Calculations on tetragonal ReAlSi (space group P4/mmm) with a learned potential, on a structure that the potential relaxed and DFT didn't yield a volume by a learned potential, on a structure that it relaxed and DFT didn't of 13.43 Å³ per atom, a formation energy by a learned potential, on a structure that it relaxed and DFT didn't of -0.407 eV per atom and an energy above rivals by a learned potential, on a structure that it relaxed and DFT didn't of 66 meV per atom.
With MACE-MPA-0 (machine-learned potential), we obtain for rhombohedral La3FeBi (space group R3m) a volume of 29.8 Å³/atom.
With HSE06 + spin-orbit coupling, we obtain for CoSb2-type rhodium diphosphide a undoped Seebeck coefficient (600 K) of 515 μV/K and a undoped Seebeck coefficient (900 K) of 355 μV/K.
With r2SCAN, we obtain for a random alloy of Co21GaCrB6 (space group Fm-3m) a volume of 9.7 Å³/atom.
With r2SCAN, we obtain for cubic LiNbFeSi (space group F-43m) a mean Bader basin volume (Li) of 2.7 Å³, a mean Bader basin volume (Nb) of 14.5 Å³, a mean Bader basin volume (Fe) of 14.2 Å³ and a mean Bader basin volume (Si) of 17.2 Å³.
With PBEsol, we obtain for orthorhombic BaCaIr2Ge6 (space group Amm2) a density of 8.285 g/cm³, a mean distance to the nearest neighbour of 2.598 Å, a lattice constant a of 6.315 Å, a lattice constant b of 6.295 Å, a lattice constant c of 10.06 Å and a mean distance from the Ca site to its 17 nearest neighbours of 3.375 Å.
With r2SCAN, we obtain for trigonal CsHgCoH6 (space group P312) (at 3 GPa) a volume of 12.7 Å³/atom.
With r2SCAN, we obtain for the 155Gd Mössbauer spectrum of cuspidine-type Gd4Ga2O9 a mean isomer shift against a source in SmPd3 of 0.53 mm/s.
With r²SCAN+rVV10 with HSE06 band edges, we obtain for the InSe(0001) [R3m]/GdTaO4(010) [P2/c] heterojunction (remark: 4f levels left out) a valence offset (film less substrate) of 2.54 eV and a conduction offset (film less substrate) of -1.93 eV.
Calculations on orthorhombic GeSbS (space group Pnna) (at 300 K) with r²SCAN+rVV10 yield a median speed (heat carriers along the best direction) of 1.6 km/s and a median lifetime (heat carriers along the best direction) of 46 ps.
Calculations on PtTe5 (space group P2/m) (+3.38% shear strain between [010] and [100]) with PBEsol yield a lowest optical phonon at the zone centre (negative if imaginary) of 52.50 cm⁻¹.
Calculations on tetragonal Sm4Si2O7Se3 (space group I4_1/amd) with r2SCAN yield an electron density of states mass of 4.2 m_e, an effective density of conduction states at 300 K of 2.1e+20 per cm³, a distance to the next conduction band of 0.00 eV, a hole mass of 1.0 m_e, a hole density of states mass of 0.95 m_e and an effective density of valence states at 300 K of 2.3e+19 per cm³.
With r²SCAN with HSE06 band edges, we obtain for YIr on H-terminated diamond(111) (remark: this method failed its lab check) an electron barrier of 3.41 eV and a hole barrier of 1.88 eV.
With r2SCAN, we obtain for Mg2ZnGa (space group I4/mcm) an energy of formation of -0.10 eV/atom.
Calculations on La5Ni2Sn (space group I4/mcm) with r2SCAN yield a net spin moment (with spin-orbit coupling) of 0.60 μB per formula unit.
Calculations on Ta(110) bonded to HfN(110) with r²SCAN+rVV10 yield a work of separation of 3.90 J/m², a work of adhesion (at most twice the metal's surface energy) of 3.90 J/m², a contact angle of 69 degrees and a spacing of 2.16 Å.